At the DFT (r2SCAN) level, Ba$_{2}$RhGe (barium rhodium germanide) (P2$_{1}$/m, #11) shows a theoretical band gap of 0.00 eV.
At the DFT (r2SCAN) level, intermetallic Ca$_{6}$In$_{5}$Bi (Cmmm, #65) shows a theoretical band gap of 0.00 eV.
Experiment gives Mg3Sb2 (P-3m1) a band gap of 0.82 eV (0 K). At the GW (G0W0@r2SCAN) level, Mg3Sb2 (P-3m1) shows a theoretical band gap of 0.96 eV.
According to hybrid DFT (HSE06), PaBrCl4 (Pnnm) has a theoretical band gap of 3.90 eV.
According to hybrid DFT (HSE06), the (010) FrSeO$_{2}$F surface (P2$_{1}$/m, #11) (13.2 Å film) has a theoretical band gap of 5.14 eV.
According to HSEsol, Zr3As4 (I-43d) has a theoretical band gap of 0.00 eV.
At the B1WC level, Pb3STeSe (C2/m) shows a theoretical band gap of 0.96 eV.
According to DFT (r2SCAN), Na$_{2}$Y$_{2}$O(BO$_{3}$)$_{2}$ (P2$_{1}$/c, #14) has a theoretical band gap of 5.12 eV.
According to hybrid DFT (HSE06), La$_{5}$Ta$_{2}$O$_{12}$ (lanthanum tantalum oxide) (C2/m, #12) has a theoretical band gap of 1.67 eV.
According to hybrid DFT (HSE06), the (100) intermetallic SrCa$_{2}$Pd$_{2}$ surface (P4/mbm, #127) (11.8 Å film) has a theoretical band gap of 0.00 eV.
At the RS-DDH level, LuSbI$_{6}$ (C2, #5) (+2% biaxial strain in the (001) plane, other dimensions held) shows a theoretical band gap of 3.53 eV.
At the HSEsol level, SrCaO2 (I41/amd) (+3% uniaxial strain along [110], other dimensions held) shows a theoretical band gap of 4.86 eV.